First-principles data

KSmO2 (space group R-3m) (+0.75% uniaxial strain along [11-20]) was studied in DFT-r2SCAN, where its maximum local spin moment equals 4.868 Bohr magnetons. Within DFT-r2SCAN, the 193Ir Mössbauer resonance in Na2LiIrH6 (space group P-3m1, no. 164) is found to have an isomer shift (IS) at the Ir site relative to Ir metal of 0.29 mm/s. Within DFT-r2SCAN, TaW7 (space group P4/mmm, no. 123) is found to have a Ta 5d projected DOS at the Fermi level (states/eV per Ta atom) of 0.24 and a W 5d projected DOS at the Fermi level (states/eV per W atom) of 0.26. A P-for-Si substitution (P_Si) in La4SiO8 (space group Pnma, no. 62) (defect formation energy minimized over growth conditions) was studied in r²SCAN with HSE06 band edges, where its formation energy with the Fermi level at midgap equals -0.33 eV.